Simulation summary

At the DFT-r2SCAN level, rubidium mercury bismuth bromide (RbHgBiBr6) (space group P312) shows a conventional cell volume of 353.5 Å³ and a number of formula units Z of 1.
According to optB88-vdW, KLiNb2O6 (space group R3) has a conventional cell volume (hexagonal axes) of 382.3 Å³ and a number of formula units Z of 3.